Simulation summary

C$_{8}$H$_{2}$Mn$_{2}$O$_{6}$ [R$\bar{3}$, rhombohedral]; r2SCAN+rVV10; unit cell volume (hexagonal axes, 162 atoms) 4163 Å³
Ni2Ir3Ga3 [R-3m]; r²SCAN; unit cell volume (hexagonal axes, 24 atoms) 313.2 Å³; volume per atom 13.05 Å³
RhTaO$_{4}$ [I4$_{1}$md, tetragonal]; r²SCAN; cell volume V (24 atoms) 269.3 Å³
Fe$_{2}$RhMn$_{3}$Ni$_{2}$ [R3m, rhombohedral]; PET-OMat-S (machine-learned potential); unit cell volume (hexagonal axes) 276.0 Å³; number of atoms in the cell 24
PbPdF6 [R-3]; PBE; cell volume V (hexagonal axes, 24 atoms) 394.6 Å³
hcp Ta; rev-vdW-DF2; conventional cell volume (2 atoms) 36.92 Å³
V$_{2}$Mo$_{2}$C$_{3}$ [C2/m, monoclinic]; r²SCAN; conventional cell volume (Z = 2) 148.0 Å³; volume per atom 10.57 Å³
SnZrCl$_{6}$ [R$\bar{3}$, rhombohedral]; PBEsol; cell volume (hexagonal axes, Z = 3) 655.5 Å³; volume per atom 27.31 Å³
LaVBN [P4/nmm, tetragonal]; r²SCAN (remark: doubtful); unit cell volume 114.5 Å³; number of atoms in the cell 8; volume per atom 14.32 Å³
Ag$_{2}$ClBr [I$\bar{4}$2d, tetragonal]; r²SCAN; unit-cell volume 456.0 Å³; number of formula units Z 4; volume per atom 28.50 Å³
half-Heusler LuPdBi [F-43m]; r2SCAN+rVV10; cell volume (12 atoms) 284.0 Å³; volume per atom 23.67 Å³
TiIrNi$_{2}$Ge$_{2}$ [P4mm, tetragonal]; SevenNet-0 (machine-learned potential); volume of the conventional unit cell 82.86 Å³; number of formula units Z 1
Sn$_{2}$C$_{3}$ [Imma, orthorhombic]; rVV10; volume of the conventional unit cell (Z = 4) 389.7 Å³
LuZrGe$_{4}$ [Pm, monoclinic]; HSE06; cell volume (Z = 1) 114.3 Å³
LiTa2Se4 [Pmma]; r²SCAN; unit cell volume 285.9 Å³; number of formula units Z 2
Ca2Au2PSb [P3m1]; PET-OMat-S (machine-learned potential); cell volume 142.1 Å³; number of formula units Z 1
FeV(BO$_{3}$)$_{2}$ [P2/c, monoclinic]; r2SCAN+U; cell volume V 180.0 Å³; number of atoms in the cell 20
Ir$_{2}$Cu$_{2}$Ni [C2/m, monoclinic]; PET-OMat-S (machine-learned potential); conventional cell volume (10 atoms) 130.1 Å³
AgAlSiS$_{4}$ [I$\bar{4}$, tetragonal]; PBEsol; unit cell volume (14 atoms) 288.1 Å³; volume per atom 20.58 Å³
NOI [C2/m]; r2SCAN+rVV10; unit cell volume 275.6 Å³; number of formula units Z 4
HfZrSeTe$_{3}$ [Cm, monoclinic]; optB88-vdW; cell volume V 366.3 Å³; number of atoms in the cell 12
Au [Im$\bar{3}$m, cubic]; rMS-RPBEl; volume of the conventional unit cell 34.42 Å³; number of atoms in the cell 2; volume per atom 17.21 Å³
tetragonal perovskite PbTiO$_{3}$; rev-vdW-DF2; conventional cell volume (Z = 1) 64.09 Å³
Na$_{4}$CoO$_{3}$ [Cc, monoclinic]; r2SCAN+U; conventional cell volume (32 atoms) 464.0 Å³